Calculated properties

tetragonal MgSc<sub>3</sub>S<sub>4</sub> in I4/mmm, no. 139 by DFT (r2SCAN) => reflectance (450 nm) 4 %, reflectance (550 nm) 47 %, reflectance (633 nm) 67 %, reflectance (650 nm) 70 %
cubic GaAl<sub>3</sub>Sb<sub>4</sub> in P-43m, no. 215, V<sub>Ga</sub> center by r²SCAN+rVV10 with HSE06 band edges (remark: further charges may be stable) => emission width at 300 K (hole capture at charge -2) 0.17 eV